Crystal & Space group & Theory & in-plane (ab) hole effective mass [m₀] & Hole effective mass along the c axis [m₀] \\
\hline
trigonal Cl$_{6}$MgMnPb & P$\bar{3}$1c & r²SCAN+U+rVV10 & 2.0 & 4.5 \\